Calculated properties

compound & symmetry & functional & remark & result \\
\hline
Pb$_{4}$SnS$_{5}$ & R$\bar{3}$m & MACE-MPA-0 (machine-learned potential) & - & unit cell volume (hexagonal axes) 803.4 Å³; number of atoms in the cell 30 \\
CuInS$_{2}$ (copper indium sulfide) & Pmn2$_{1}$ & rev-vdW-DF2 & - & unit cell volume (8 atoms) 175.4 Å³ \\
t-zirconia & - & rigid-ion Morse (force field) & doubtful & unit cell volume 66.05 Å³; number of formula units Z 2 \\
anatase titanium dioxide & I4$_{1}$/amd & PET-OMat-S+D3(BJ) (machine-learned potential) & - & unit cell volume (12 atoms) 137.9 Å³ \\